Computed values

Crystal & Space group & Functional & Remark & Result \\
\hline
cubic Si3As4 & No. 215 & DFT-r2SCAN & signs depend on the cell's orientation & SHG coefficient d14 183 pm/V \\
monoclinic Nb2O5 & No. 5 & DFT-r2SCAN & signs depend on the cell's orientation & SHG coefficient d23 11.0 pm/V; SHG coefficient d16 6.74 pm/V; SHG coefficient d22 0.53 pm/V; SHG coefficient d14 -0.32 pm/V \\
tetragonal AlPS4 & No. 82 & DFT-r2SCAN & signs depend on the cell's orientation & SHG coefficient d14 -13.0 pm/V; SHG coefficient d31 -2.55 pm/V \\
orthorhombic NaCu2NbS4 & No. 40 & DFT-r2SCAN & signs depend on the cell's orientation & SHG coefficient d31 8.32 pm/V; SHG coefficient d32 -6.43 pm/V; SHG coefficient d33 -0.81 pm/V \\
α-quartz-type GaAsO4 & - & DFT-r2SCAN & signs depend on the cell's orientation & SHG coefficient d11 1.58 pm/V \\
tetragonal La2MgO2Se2 & No. 115 & DFT-r2SCAN & signs depend on the cell's orientation & SHG coefficient d31 1.60 pm/V \\
tetragonal CdGeN2 & No. 122 & DFT-r2SCAN & signs depend on the cell's orientation & SHG coefficient d14 2.04 pm/V \\
cubic Ag3PO4 & - & DFT-r2SCAN & signs depend on the cell's orientation & SHG coefficient d14 -8.67 pm/V \\
monoclinic SrCa3Hf4O12 & No. 6 & DFT-r2SCAN & signs depend on the cell's orientation & SHG coefficient d11 0.40 pm/V; SHG coefficient d12 -0.17 pm/V; SHG coefficient d13 -0.13 pm/V; SHG coefficient d33 0.09 pm/V; SHG coefficient d32 0.08 pm/V; SHG coefficient d31 -0.01 pm/V \\
cubic Cs2Ba2(CO3)3 & No. 199 & DFT-r2SCAN & signs depend on the cell's orientation & SHG coefficient d14 -0.25 pm/V \\